Simulation summary

crystal & symmetry & method & result \\
\hline
Cd$_2$MgS$_3$ & Imm2 & PBEsol & cell volume (12 atoms) 287.9 Å³; volume per atom 23.99 Å³ \\
K2Na2PoTe & P4/nmm & HSE06 & cell volume 436.5 Å³; number of atoms in the cell 12 \\
TiKCsSeS$_2$ & C2/m & r2SCAN+rVV10 & cell volume 776.2 Å³; number of atoms in the cell 24; volume per atom 32.34 Å³ \\
VAgF$_4$ & P2$_1$/c & r2SCAN+U & cell volume (Z = 2) 163.6 Å³ \\